At the r²SCAN level, KSrPd4 (F-43m) shows an E_f of -0.40 eV/atom.

According to r2SCAN+rVV10, C12H13NOS (P21) has an E_f of -0.13 eV/atom.

According to r²SCAN, Ta5Zn (Cmmm) has an E_f of 0.03 eV/atom.

According to r²SCAN, CuMnSnS4 (Imma) has an E_f of -0.64 eV/atom.

At the r²SCAN level, Cu3VO6 (P-1) shows an E_f of -1.32 eV/atom.

At the r²SCAN level, VCo2Pt8 (C2/m) shows an E_f of -0.25 eV/atom.

At the r2SCAN+U+rVV10 level, MnSb2F12 (P-1) shows an E_f of -2.59 eV/atom.

According to r²SCAN, Ir2B (P63/mmc) has an E_f of -0.15 eV/atom.

According to r²SCAN, TiNb2C2 (C2/c) has an E_f of -0.75 eV/atom.

At the r²SCAN level, PbBi2CdO6 (R3) shows an E_f of -1.18 eV/atom.

According to r2SCAN+rVV10, K4MgCl6 (R-3c) has an E_f of -2.30 eV/atom.

According to PET-OMat-S (machine-learned potential), Y2RuZn2 (I4/mmm) has an E_f of -0.31 eV/atom.